HoTlIn in Cmmm, no. 65 by r²SCAN → unit-cell volume 308.2 Å³, number of formula units Z 4
Ti3Fe4Si in P4/mmm, no. 123 by r²SCAN → cell volume 95.92 Å³, number of atoms in the cell 8
C2V3Mo in P-3m1, no. 164 by PET-OMat-S (machine-learned potential) → volume of the conventional unit cell 136.3 Å³, number of formula units Z 2
Y2Pd2O5 in P4_2/m, no. 84 by r²SCAN → unit cell volume 224.1 Å³, number of formula units Z 2
Al8F25 in P-42m by r²SCAN → cell volume V 893.6 Å³, number of formula units Z 2
ordered Zr0.5Ti0.5O2 in I4_1/a, no. 88 by SevenNet-0 (machine-learned potential) → cell volume V (24 atoms) 264.8 Å³, volume per atom 11.03 Å³
sodium octafluoroprotactinate (Na3PaF8) in I4/mmm, no. 139 by r²SCAN → cell volume (Z = 2) 318.0 Å³, volume per atom 13.25 Å³
HfTi2GeO8 in Imm2 by GGA-PBE → unit-cell volume (24 atoms) 264.9 Å³, volume per atom 11.04 Å³
CaCuO2 in P4/mmm, no. 123 by r²SCAN → volume of the conventional unit cell (Z = 1) 46.64 Å³
GaAl3PAs3 in Pm, no. 6 by GGA-PBEsol → unit-cell volume 177.8 Å³, number of formula units Z 1
hexagonal cupric selenide by WC → cell volume (Z = 6) 240.8 Å³, volume per atom 20.07 Å³
zinc-blende InSb in F-43m by GGA-PBE → unit cell volume 292.4 Å³, number of atoms in the cell 8, volume per atom 36.55 Å³
TlMnAlO5 in Pbam, no. 55 by r²SCAN+U → volume of the unit cell 339.2 Å³, number of atoms in the cell 32
Dy2Sn2O7 in Fd-3m by HSE → volume of the conventional unit cell (88 atoms) 1116 Å³
Cs2P3 in Fmmm, no. 69 by GGA-PBE → conventional cell volume (40 atoms) 1491 Å³, volume per atom 37.28 Å³
BaHgIn3 in I-4m2, no. 119 by HSE → unit-cell volume 297.7 Å³, number of atoms in the cell 10
potassium hexaiodotellurate(IV) (K2TeI6) in Fm-3m, no. 225 by r²SCAN → cell volume (36 atoms) 1600 Å³
AgCd2GaS4 in I-42m, no. 121 by r²SCAN → unit cell volume 374.9 Å³, number of atoms in the cell 16
Mg3ZnO4 in Pm-3m, no. 221 by PET-OMat-S (machine-learned potential) → volume of the unit cell 78.32 Å³, number of formula units Z 1
thorium nitride bromide (ThNBr) in P4/nmm, no. 129 by PET-OMat-S (machine-learned potential) (remark: doubtful: it relaxed to a cell whose proportions differ from the given one's by over 8%) → unit-cell volume (6 atoms) 147.2 Å³
In3As2S in P-3m1 by DFT-LDA → unit cell volume 129.8 Å³, number of atoms in the cell 6
SiGe in I-4m2, no. 119 by GGA-PBE → volume of the conventional unit cell 68.99 Å³, number of formula units Z 2, volume per atom 17.25 Å³
C12H10O4S2 in P-1 by r²SCAN+rVV10 → cell volume V (28 atoms) 282.2 Å³
LaB2 in I4/mmm by r²SCAN → unit-cell volume 116.1 Å³, number of atoms in the cell 6